Simulation summary

Within r2SCAN, GaInZrMg (space group Pmmm, no. 47) is found to have an electric field gradient Vzz at Mg of 1.49 ×10²¹ V/m², a Mg-site field-gradient asymmetry parameter of 0.23, an absolute value of the nuclear quadrupole coupling constant of magnesium of 7.19 MHz, a highest Mg NQR frequency of 2.13 MHz, an electric field gradient Vzz at Zr of 0.56 ×10²¹ V/m² and a Zr-site field-gradient asymmetry parameter of 0.47.